First-principles data

## SrPuCl$_{4}$ (C2/c)
r2SCAN+rVV10 results
electron mass parallel to the c-axis: 0.79 m_e

## ScTi$_{2}$Sn (Cmcm)
r²SCAN results
DOS at E$_{F}$: 0.63 per eV per atom

## stannic oxide (I$\bar{4}$2d)
r²SCAN results
total magnetic moment per atom: 0.00 μB/atom

## brownmillerite Sr$_{2}$In$_{2}$O$_{5}$
HSEsol results
calculated direct gap E$_{g}$^dir: 2.32 eV
density ρ: 5.92 g/cc
energy relative to the most stable decomposition products: 43 meV/atom

## KSrUCl$_{6}$ (P$\bar{3}$1c)
HSE06 results
magnitude of the largest U magnetic moment within atomic spheres: 2.72 Bohr magnetons

## NbCoGe (Pnma), (010) slab, 3.7 Å film
r²SCAN results
electronic DOS in a window of about ±0.2 eV centered on the Fermi energy: 0.961 states/eV per atom

## LiCu3 (Pm-3m)
r²SCAN results
bulk modulus K: 108 GPa

## Ag$_{2}$ZnGa (Fm$\bar{3}$m)
r²SCAN results
reflectance at a wavelength of 450 nm: 76 %
reflectance at a wavelength of 550 nm: 72 %
reflectance at a wavelength of 633 nm: 73 %
reflectance at a wavelength of 650 nm: 73 %